r2SCAN+D3(BJ) predicts that trigonal BaMgAsH [P3m1, no. 156] has a theoretical widest gap near the Fermi level of 2.203 eV and a theoretical gap between filled and empty levels of 2.203 eV.

r2SCAN+rVV10 predicts that P63/mmc PtSn(10-10) on Amm2 BaTiO3(010) has a shortest distance across of 2.11 Å and an interface dipole of 0.90 eV.

r²SCAN predicts that orthorhombic CoNi [Pmmn, no. 59] (remark: metallic, and in good metals electrons carry most of the heat) has a bulk over shear modulus of 2.36, a longitudinal sound speed of 6.19 km/s, a mean sound speed of 3.60 km/s and a minimum lattice thermal conductivity of 1.5 W/(m K).

r2SCAN and r2SCAN+rVV10 gives Ba2SrCaSb2O [Immm] a highest polar longitudinal frequency of 345 cm-1.

r2SCAN with spin–orbit coupling predicts that C7H7IO2 [P21] has a r2SCAN gap with the coupling of 2.31 eV.

r2SCAN+rVV10 predicts that orthorhombic Hf2Se3S [Pmn2_1, no. 31] has a mean electron effective mass of 0.69 m_e.

GGA-PBEsol gives orthorhombic K2PtS2 [Cmc2_1, no. 36] (P = 3 GPa) a lowest optical phonon at the zone centre (negative if imaginary) of 24.14 cm⁻¹, a mean electronic relative permittivity of 5.565 and a long-wavelength refractive index (mean over directions) of 2.359.

r²SCAN predicts that tetragonal Y2Pd3Ga4Al [P-4m2, no. 115] has a width of hyperbolic range of 0.00 eV and a mean interband ε2 from 800 to 2500 nm of 35.

GGA-PBEsol predicts that the (0001) surface of Ti5InGaC3 [R3m] has a surface energy of 1.80 J/m2.

PBEsol with spin–orbit coupling predicts that hexagonal Ba5Al5Sn [P-6m2, no. 187] has a superconducting temperature at other mu star (0.10) of 0.20 K and a superconducting temperature at other mu star (0.16) of 0.00 K.

r2SCAN+U predicts that monoclinic NiCrO4·H2O [C2/c, no. 15] (300 K) has a frequency below which heat is carried in 100 nm grains (50%) of 76 cm-1 and a frequency below which heat is carried in 100 nm grains (90%) of 197 cm-1.

PET-OMat-S (machine-learned potential) gives triclinic Sc2GeSe4 [P1, no. 1] (P1-ordered, unlike-pair fraction 61%) a shear modulus (Hill average) of 25.53 GPa, a Young's modulus (Hill average) of 64.81 GPa, a highest zone-centre vibration of the computed cell of 267.5 cm⁻¹, an energy relative to the C2/m order of 12.70 meV/atom, a Poisson's ratio (Hill average) of 0.269 and a longitudinal speed of sound in a polycrystal of 4.191 km/s.

r²SCAN gives hexagonal MgRu6As4 [P-6m2, no. 187] an interband ε2 (0.5 eV) of 48, an interband ε2 (0.75 eV) of 48, an interband ε2 (1 eV) of 38, an interband ε2 (1.25 eV) of 35, an interband ε2 (1.5 eV) of 29 and an interband ε2 (2 eV) of 21.

r2SCAN with HSE06 band edges gives S vacancy in Cu2CdSnS4 [Pmn21] (site 4b at 0.26 0.15 0.36, in the growth that favours it most) (remark: further charges may be stable) a formation energy with Fermi level at valence band top (charge 0) of 0.89 eV.

MACE-MPA-0 (machine-learned potential) predicts that Sc2PC [R-3m] has an elastic constant C44 of 100.4 GPa, a Poisson's ratio (Hill average) of 0.279, a longitudinal speed of sound in a polycrystal of 7.854 km/s, a transverse speed of sound in a polycrystal of 4.348 km/s and an elastic Debye temperature of 578.9 K.

r²SCAN predicts that CaCoSi [Pnma] has a largest atomic moment of 1.03 μB, a magnetisation of 0.00 T, a size of the spin polarisation at Fermi level of 0.00 % and a lead of parallel spins over the best other order of -27 meV per magnetic atom.

AM05 gives tetragonal Zr2AgCd [P4/mmm, no. 123] (remark: without LO-TO splitting) a highest zone-center phonon frequency of 186 cm-1.

r2SCAN+rVV10 with HSE06 band edges predicts that V_Sn in stannite Cu2HgSnTe4 (under the most favorable growth conditions for the defect) (remark: further charges may be stable) has a formation energy with Fermi level at valence band top (charge -4) of 4.23 eV.

r2SCAN+rVV10 gives rhombohedral Ag3TaSe3S [R3m, no. 160] (300 K) a lattice thermal conductivity within one 100 nm grain (a) of 0.99 W/(m K), a lattice thermal conductivity within one 100 nm grain (b) of 0.99 W/(m K) and a lattice thermal conductivity within one 100 nm grain (c) of 1.1 W/(m K).

r²SCAN gives orthorhombic MgRuCuGa [Pmmm, no. 47] a states at the Fermi level of 0.33 per eV per atom.

r²SCAN predicts that monoclinic GaAl3N4 [Pm, no. 6] has a refractive indices for light polarised (along b) of 2.101, a refractive indices for light polarised (along c) of 2.102 and a refractive indices for light polarised (along a) of 2.141.

r²SCAN gives tetragonal LiMgPdF6 [P4_2nm, no. 102] an energy above hull of 36 meV/atom, a cohesive energy of 4.03 eV/atom and a density of 4.17 g/cm³.

r²SCAN gives rhombohedral Ti2NbC [R-3m, no. 166] a wavelength (dip in reflectance) of 460 nm and a reflectance (dip in reflectance) of 45 %.

r2SCAN+U and PBEsol+U predicts that trigonal YFeSbO6 [P312, no. 149] has a largest shear thickness coupling k2 of 1.6 %, a largest clamped film e31f of 0.63 C/m² and a largest harvesting figure of 2.4 GPa.

r2SCAN+rVV10 predicts that tetragonal AgCuHgGeSe4 [I-4, no. 82] (remark: without LO-TO splitting) has a highest zone-center phonon frequency of 265 cm-1.

optB88-vdW predicts that LiHgCl3 [C2/m] has a volume of 24.2 Å³/atom.

PET-OMAD-S (machine-learned potential) gives Sr4Mg4SiGe3 [Pm] a shear modulus (Hill average) of 31.99 GPa, a Young's modulus (Hill average) of 76.20 GPa, a highest zone-centre vibration of the computed cell of 262.1 cm⁻¹, an energy of mixing from SrMgSi and SrMgGe in the Pnma structure of -0.168 meV/atom, a Poisson's ratio (Hill average) of 0.191 and a longitudinal speed of sound in a polycrystal of 4.671 km/s.

r²SCAN predicts that PbHfO4 [Cmmm] (temperature: 300, grain: 20) has a lattice thermal conductivity in its best direction at 300 K by the Boltzmann equation in r2SCAN of 28.53 W/(m K), a mean lattice thermal conductivity with one isotope of each element at 300 K by the Boltzmann equation in r2SCAN of 21.98 W/(m K), a share of the heat-carrying phonons' scattering that is by four-phonon collisions at 300 K by the Boltzmann equation in r2SCAN of 4.7 %, a free path beyond which half of the heat is carried at 300 K by the Boltzmann equation in r2SCAN of 46.9 nm, a lattice thermal conductivity along a at 300 K by the Boltzmann equation in r2SCAN of 20.04 W/(m K) and a lattice thermal conductivity along b at 300 K by the Boltzmann equation in r2SCAN of 17.10 W/(m K).

HSE gives orthorhombic Ca4N2S [Cmcm, no. 63] a theoretical band gap of 1.91 eV.

r2SCAN with spin–orbit coupling predicts that electrons in CuAu2InO6 [C2/c] (remark: The undoped crystal's own electrons and holes change the coefficient by 10 μV/K or more up to 10¹⁸ per cm³ at 600 K and up to 10²⁰ at 900 K, and the second set's often at heavier doping and lower temperature too. Those values hang on the gap, and on giving electrons and holes the same relaxation time. r2SCAN usually makes a gap too narrow. HSE06 gives these bands a gap of 1.81 eV) has a highest power factor over relaxation time (300 K) of 16 ×10¹⁰ W/(m K² s), a highest power factor over relaxation time (600 K) of 21 ×10¹⁰ W/(m K² s) and a highest power factor over relaxation time (900 K) of 22 ×10¹⁰ W/(m K² s).

r²SCAN predicts that tetragonal CaZn6Ga2 [P4/mmm, no. 123] has a wavelength (dip in reflectance) of 740 nm and a reflectance (dip in reflectance) of 64 %.

r²SCAN gives 18H-SiC [P3m1] (remark: signs depend on the cell's orientation) a second-harmonic coefficient (d33) of 9.39 pm/V, a second-harmonic coefficient (d31) of -5.76 pm/V and a second-harmonic coefficient (d22) of 0.00 pm/V.